Computed values

| Crystal | Symmetry | System | measured | Functional | Remark | Result |
|---|---|---|---|---|---|---|
| CaAlAsO | P63mc | - | - | DFT (PBEsol) | - | lowest q = 0 optical phonon frequency ν_opt (minus sign if imaginary) 75.48 cm⁻¹; ⟨ε∞⟩ 6.595; n∞ (orientational average) 2.568 |
| Li4Y3USe8 | R-3m | - | - | DFT (r2SCAN) | - | mean atomic volume 24 A^3/atom |
| Pd-Al compound Pd5Al3 | Pbam, #55 | - | - | DFT (r2SCAN) | - | ħω_p,a 3.5 eV; b-axis plasma energy 4.0 eV; ωp (E ∥ c) 4.1 eV |
| TaMoAs2 | Imm2 | +2% biaxial strain in the (100) plane | - | AM05 | - | average DOS within approximately ±0.2 eV of the Fermi level 0.397 states/eV per atom; average Fermi velocity 4.301 10⁵ m/s |
| La2Zr2O5S2 | I4/mmm, #139 | n-type carriers | - | HSE06+SOC | - | (PF/τ)_max (300 K) 4.9 ×10¹⁰ W/(m K² s); (PF/τ)_max (600 K) 12 ×10¹⁰ W/(m K² s); (PF/τ)_max (900 K) 21 ×10¹⁰ W/(m K² s) |
| ZnP3 | Pmmn | - | - | DFT (r2SCAN) | - | unscreened Drude plasma frequency ħω_p 4.47 eV; minimum principal-axis bare plasma energy ħω_p,min 0.38 eV; energy of the lowest plasmon mode 2.22 eV; onset of interband transitions 1.35 eV; spectral width of the transmission window above the plasmon 0.00 eV; fraction of incident sunlight absorbed by an opaque specimen 56 % |
| Ta-Ni-Al compound TaNi5Al4 | P4/mmm, #123 | - | - | DFT (r2SCAN) | - | formation enthalpy -0.6 eV per atom |
| Sc4GeBiSe2 | P2/m, #10 | - | - | DFT (r2SCAN) | - | maximum ρλ over the transport axes 27.3 ×10⁻¹⁶ Ω m² |
| magnesium antimonide (Mg3Sb2) | P2/m, #10 | - | Mg3Sb2 (P-3m1): band gap 0.82 eV (0 K) | hybrid DFT (HSE06) | - | calculated E_gap 0.9 eV |
| calcium bismuth fluoride (CaBi2F12) | P-1, #2 | n-type carriers | - | HSE06+SOC | - | (PF/τ)_max (300 K) 4.1 ×10¹⁰ W/(m K² s); (PF/τ)_max (600 K) 9.5 ×10¹⁰ W/(m K² s); (PF/τ)_max (900 K) 13 ×10¹⁰ W/(m K² s) |
| a-Al28.57Mg14.29O57.14 | - | interstitial Cu (Cu(i)), average over sites | - | hybrid DFT (HSE06) | this method failed its lab check; a learned potential made the glass; only 3 of 6 sites gave a value | U_eff = E(q+1) + E(q−1) − 2E(q) at q = +2 2.34 eV |
| alpha-AgSbS2 | C2/c | electrons | - | HSE06+SOC | - | (PF/τ)_max (300 K) 8.3 ×10¹⁰ W/(m K² s); (PF/τ)_max (600 K) 17 ×10¹⁰ W/(m K² s); (PF/τ)_max (900 K) 23 ×10¹⁰ W/(m K² s) |
| CaFe6Ge6 | P6/mmm | - | - | DFT (r2SCAN) | - | bulk elastic modulus 120 GPa |
| KRaBiTeO6 | P4/nmm, #129 | - | - | hybrid DFT (HSE06) | - | calculated direct gap Eg^dir 3.77 eV; calculated electronic band gap Eg with SOC included 2.29 eV; calculated spin-orbit-corrected direct band-gap energy 2.87 eV |
| Ag-Cu compound AgCu8 | I4/mmm, #139 | biaxially strained by +1.6% in the (001) plane | - | HSEsol | - | calculated E_gap 0.0 eV |
| Sr2PO3N | Pnma, #62 | positive charge carriers (holes) | - | r²SCAN+SOC | - | Seebeck coefficient (1e+18 cm⁻³ doping, 300 K) 656 μV K⁻¹; Seebeck coefficient (1e+19 cm⁻³ doping, 300 K) 457 μV K⁻¹; Seebeck coefficient (1e+20 cm⁻³ doping, 300 K) 260 μV K⁻¹; Seebeck coefficient (1e+21 cm⁻³ doping, 300 K) 73 μV K⁻¹ |